DFT results

| Compound | Symmetry | observed | Functional | Result |
|---|---|---|---|---|
| Ca2LaBiO6 | P21/c | - | r2SCAN | energy above the ground-state hull 53 meV/atom; cohesive energy (E$_{coh}$) 5.34 eV atom⁻¹; volumetric mass density 5.89 g/cm³; ΔE$_{f}$ with SOC -2.548 eV atom⁻¹ |
| PuOCl | P4/nmm | density = 8.81 g/cm³ (tetragonal, PbFCl type) | r2SCAN | energy above the ground-state hull 0.0 meV/atom; cohesive energy (E$_{coh}$) 5.59 eV atom⁻¹; volumetric mass density 8.90 g/cm³ |
| NpOCl$_{3}$ | P4$_{2}$/mnm | - | r²SCAN+rVV10 | energy above the ground-state hull 65 meV/atom; cohesive energy (E$_{coh}$) 4.58 eV atom⁻¹; volumetric mass density 4.67 g/cm³; ΔE$_{f}$ with SOC -2.265 eV atom⁻¹ |
| P$_{2}$Se$_{7}$ | P2$_{1}$/c | - | r²SCAN+rVV10 | energy above the ground-state hull 2 meV/atom; cohesive energy (E$_{coh}$) 2.93 eV atom⁻¹; volumetric mass density 4.04 g/cm³ |
| Ba$_{2}$ScMoO$_{6}$ | I4/mmm | - | r²SCAN+U | energy above the ground-state hull 0.0 meV/atom; volumetric mass density 6.16 g/cm³ |
| Tl$_{2}$AgPaTe$_{4}$ | P2/m | - | r²SCAN+rVV10 | energy above the ground-state hull 54 meV/atom; cohesive energy (E$_{coh}$) 3.64 eV atom⁻¹; volumetric mass density 8.03 g/cm³; ΔE$_{f}$ with SOC -0.521 eV atom⁻¹ |
| SbOF$_{3}$ | P2$_{1}$/c | - | r²SCAN+rVV10 | energy above the ground-state hull 59 meV/atom; cohesive energy (E$_{coh}$) 3.78 eV atom⁻¹; volumetric mass density 4.85 g/cm³; ΔE$_{f}$ with SOC -2.111 eV atom⁻¹ |
| CaCrP$_{4}$O$_{12}$ | C2/c | - | r²SCAN+U | energy above the ground-state hull 35 meV/atom; volumetric mass density 2.84 g/cm³ |
| MgNb$_{4}$O$_{10}$ | P1 | - | r2SCAN | energy above the ground-state hull 73 meV/atom; cohesive energy (E$_{coh}$) 6.56 eV atom⁻¹; volumetric mass density 5.21 g/cm³ |
| C6H15ClN2O | P21 | - | r²SCAN+rVV10 | energy above the ground-state hull 74 meV/atom; cohesive energy (E$_{coh}$) 4.16 eV atom⁻¹; volumetric mass density 1.26 g/cm³ |
| AuOsBr$_{6}$ | C2/m | - | r²SCAN+rVV10 | energy above the ground-state hull 18 meV/atom; cohesive energy (E$_{coh}$) 2.84 eV atom⁻¹; volumetric mass density 6.31 g/cm³; ΔE$_{f}$ with SOC -0.171 eV atom⁻¹ |
| Fr2SiO2(OH)2 | P-1 | - | r2SCAN | energy above the ground-state hull 9 meV/atom; volumetric mass density 5.83 g/cm³; ΔE$_{f}$ with SOC -2.003 eV atom⁻¹ |
| Li$_{3}$BN$_{2}$ | P4$_{2}$/mnm | Li3BN2 (α, tetragonal, P42212): density = 1.747 g/cm³ (calculated from X-ray cell) | r2SCAN | energy above the ground-state hull 0.0 meV/atom; cohesive energy (E$_{coh}$) 4.37 eV atom⁻¹; volumetric mass density 1.78 g/cm³ |
| BaPb2SnS4 | Imma | - | r²SCAN+rVV10 | energy above the ground-state hull 73 meV/atom; cohesive energy (E$_{coh}$) 4.05 eV atom⁻¹; volumetric mass density 6.06 g/cm³; ΔE$_{f}$ with SOC -0.964 eV atom⁻¹ |
| C4H2O4 | P21/m | - | r²SCAN+rVV10 | energy above the ground-state hull 303 meV/atom; cohesive energy (E$_{coh}$) 5.33 eV atom⁻¹; volumetric mass density 2.03 g/cm³ |
| Rb$_{2}$Ag$_{2}$F$_{7}$ | P$\bar{1}$ | - | r2SCAN | energy above the ground-state hull 78 meV/atom; cohesive energy (E$_{coh}$) 3.13 eV atom⁻¹; volumetric mass density 3.83 g/cm³ |
| EuYAgTe$_{3}$ | Cmcm | - | r²SCAN+rVV10 | energy above the ground-state hull 12 meV/atom; cohesive energy (E$_{coh}$) 4.30 eV atom⁻¹; volumetric mass density 6.78 g/cm³; ΔE$_{f}$ with SOC -1.382 eV atom⁻¹ |
| RbC2AsO6 | C2/c | - | r2SCAN | energy above the ground-state hull 65 meV/atom; cohesive energy (E$_{coh}$) 5.04 eV atom⁻¹; volumetric mass density 2.92 g/cm³ |
| Rb$_{2}$Mg(H$_{2}$P$_{2}$O$_{7}$)$_{2}$·2H$_{2}$O | P$\bar{1}$ | - | r2SCAN | energy above the ground-state hull 0.0 meV/atom; cohesive energy (E$_{coh}$) 4.59 eV atom⁻¹; volumetric mass density 2.61 g/cm³ |
| CaPb$_{3}$Br$_{8}$ | R$\bar{3}$m | - | r²SCAN+rVV10 | energy above the ground-state hull 34 meV/atom; cohesive energy (E$_{coh}$) 3.28 eV atom⁻¹; volumetric mass density 5.24 g/cm³; ΔE$_{f}$ with SOC -1.261 eV atom⁻¹ |
| CsScCrCl$_{6}$ | C2 | - | r²SCAN+U+rVV10 | energy above the ground-state hull 42 meV/atom; volumetric mass density 2.61 g/cm³ |
| Ba$_{2}$PuPoO$_{6}$ | C2/m | - | r2SCAN | energy above the ground-state hull 0.0 meV/atom; cohesive energy (E$_{coh}$) 5.30 eV atom⁻¹; volumetric mass density 8.10 g/cm³; ΔE$_{f}$ with SOC -2.595 eV atom⁻¹ |
| tetragonal FeCr$_{2}$O$_{4}$ | - | FeCr2O4 (spinel, Fd-3m): density = 5.085 g/cm³ (X-ray density) | r²SCAN+U | energy above the ground-state hull 0.0 meV/atom; volumetric mass density 5.02 g/cm³ |
| C$_{7}$H$_{9}$Cl$_{2}$GaN | C2/m | - | r²SCAN+rVV10 | energy above the ground-state hull 115 meV/atom; cohesive energy (E$_{coh}$) 4.56 eV atom⁻¹; volumetric mass density 1.75 g/cm³ |